- ZrGeTe (P4/nmm), holes: HSE06 + spin-orbit coupling thermoelectric power at 900 K and a carrier density of 1e+21 cm⁻³ 6 uV/K
- Sm2MgGe2 (P4/mbm): DFT (r2SCAN) Re(ε) at 633 nm 12, imaginary part of the dielectric constant at a wavelength of 633 nm 18